Calculated properties

## Y$_{6}$Co$_{2}$Bi (space group Immm, #71)
r2SCAN+rVV10 results
cell volume (Z = 4): 936.7 Å³

## Mg$_{2}$PtAg (space group Fm$\bar{3}$m, #225)
r2SCAN results
volume of the unit cell: 265.2 Å³
number of formula units Z: 4
volume per atom: 16.58 Å³

## ordered AlP$_{0.2}$As$_{0.6}$Sb$_{0.2}$ (space group R3m, #160)
GFN1-xTB (tight binding) results
unit cell volume (hexagonal axes): 667.6 Å³
number of atoms in the cell: 30

## MnP-type nickel monosilicide
PBEsol results
volume of the conventional unit cell: 94.59 Å³
number of atoms in the cell: 8